Calculated properties

- Ag3Cu [P4/nmm], Au substituting for Cu, 12.5% Au: GGA-PBEsol density of states within about 0.4 eV of the Fermi energy 0.293 states/eV per atom